Simulation summary

We ran DFT (PBEsol) on KLiPdO2 (space group C2/m) and found that its lowest optical phonon frequency at Γ (imaginary shown as negative) is -54.63 cm^-1, its average electronic part of the relative permittivity is 4.066 and its isotropically averaged refractive index n(λ → ∞) is 2.016.
We ran r2SCAN+rVV10 on CuNpI6 (space group #12) and found that its conduction-band effective mass along the [101] axis is 1.4 m0, its b-axis electron effective mass is 17 m0 and its conduction-band effective mass along the [10−1] axis is 26 m0.